Calculated properties

r2SCAN+U gives Ca$_2$MnZrO$_6$ (P2$_1$/c, no. 14) a constant-volume heat capacity at 50 K of 19 J/(mol K), a constant-volume heat capacity at 100 K of 72 J/(mol K), a constant-volume heat capacity at 200 K of 153 J/(mol K), a constant-volume heat capacity at 298 K of 194 J/(mol K), a constant-volume heat capacity at 600 K of 232 J/(mol K) and a constant-volume heat capacity at 1000 K of 243 J/(mol K).